{"compound": "CdPbBi2", "space_group": "P4/mmm", "method": "r2SCAN+rVV10", "total magnetic moment per atom [μB per atom]": 0.0}
{"compound": "Fe2NiRh4Sn", "space_group": "I4/mmm", "method": "r²SCAN", "total magnetic moment per atom [μB per atom]": 1.2}
{"compound": "LiLaBiSb", "space_group": "Cmcm", "method": "r2SCAN+rVV10", "total magnetic moment per atom [μB per atom]": 0.0}
{"compound": "CaAl2SiO6", "space_group": "P21/c", "method": "r²SCAN", "total magnetic moment per atom [μB per atom]": 0.0}
{"compound": "SrIF", "space_group": "P63/mmc", "method": "r²SCAN", "total magnetic moment per atom [μB per atom]": 0.0}
{"compound": "K2SrP4O12", "space_group": "I-4", "method": "GGA-PBE", "total magnetic moment per atom [μB per atom]": 0.0}
{"compound": "RbZn2(SeO3)2(OH)", "space_group": "P-1", "method": "r²SCAN", "total magnetic moment per atom [μB per atom]": 0.0}
{"compound": "NaLiGeO3", "space_group": "C2/m", "method": "HSE06", "total magnetic moment per atom [μB per atom]": 0.0}